DFT results

Cu1 Ge3 Sr1 in No. 107 was studied in r²SCAN+rVV10, where its atomic volume equals 19.7 A^3/atom.
Within r2SCAN meta-GGA, Cu1 F6 Os1 in No. 163 is found to have a first-neighbor distance r(Os–F) of 1.92 Å and a first-neighbor distance r(Cu–F) of 2.08 Å.
Within r2SCAN meta-GGA, a P dopant on a N site (next to 3 Nb and 3 V) in N5 Nb3 V2 in No. 187 (1 of 20 replaced) is found to have a substitution energy of 2.90 eV.
Li2CaNpCl8 in P-1 was studied in r²SCAN+rVV10, where its convex hull distance ΔE_hull equals 38 meV/atom, its cohesive energy of the solid equals 4.03 eV per atom, its calculated density equals 3.04 g/cc and its SOC-corrected formation energy equals -2.288 eV per atom.
Within r2SCAN meta-GGA, the S(2p) photoemission peak of Al1 La3 S6 in No. 36 (reference: 2H-TaS2, in space group 194) is found to have a VBM-referenced binding energy (BE) of 160.13 eV, a core-level ΔEb of -0.68 eV, an initial-state CLS of -1.48 eV and a final-state part of the XPS binding energy shift of 0.80 eV.
Within r²SCAN + spin-orbit coupling, holes in wolframite-type indium orthovanadate is found to have an absolute Seebeck coefficient S(T = 600 K) at doping level N = 1e+18 cm⁻³ of 740 μV/K, an absolute Seebeck coefficient S(T = 600 K) at doping level N = 1e+19 cm⁻³ of 542 μV/K, an absolute Seebeck coefficient S(T = 600 K) at doping level N = 1e+20 cm⁻³ of 347 μV/K and an absolute Seebeck coefficient S(T = 600 K) at doping level N = 1e+21 cm⁻³ of 169 μV/K.
A pair made of antisite Si on the C sublattice and O at an interstitial site in 4H-carborundum was studied in HSE06 hybrid DFT, where its total magnetic moment in charge state +2 equals 0 Bohr magnetons, its total magnetic moment in charge state 0 equals 0 Bohr magnetons and its total magnetic moment in charge state -2 equals 0 Bohr magnetons.
Hf3 In1 Ti1 in No. 63 was studied in r2SCAN meta-GGA, where its 450 nm reflectance equals 51 %, its 550 nm reflectance equals 55 %, its 633 nm reflectance equals 58 % and its 650 nm reflectance equals 58 %.